Calculated properties

Y₄CoCuS₂ in Amm2 was studied in SevenNet-0 (machine-learned potential), where its conventional cell volume equals 338.7 Å³ and its number of atoms in the cell equals 16. otavite (cadmium carbonate) in R-3c was studied in HSE06+D3, where its unit cell volume (hexagonal axes) equals 342.0 Å³ and its number of atoms in the cell equals 30. Within DFT (r2SCAN), Mn2VSn in Fm-3m is found to have a cell volume (Z = 4) of 256.0 Å³ and a volume per atom of 16.00 Å³. Within PET-MAD-S 1.6 (machine-learned potential), LaRhIn in P-62m is found to have a unit cell volume (Z = 3) of 208.0 Å³. Within r2SCAN+D3(BJ)-ATM+SOC, VRh₂Cu in Ama2 is found to have a cell volume (16 atoms) of 206.3 Å³ and a volume per atom of 12.89 Å³. Within DFT (LDA), BaMg4Ga2Si in P4/mmm is found to have a unit-cell volume of 181.5 Å³ and a number of formula units Z of 1. Within DFT (PBEsol), B4PBiSb2 in Pmm2 is found to have a volume of the unit cell (Z = 1) of 133.3 Å³ and a volume per atom of 16.66 Å³. Within SevenNet-l3i5 (machine-learned potential), ScTiO3 in R-3c is found to have a volume of the conventional unit cell (hexagonal axes, Z = 6) of 333.0 Å³.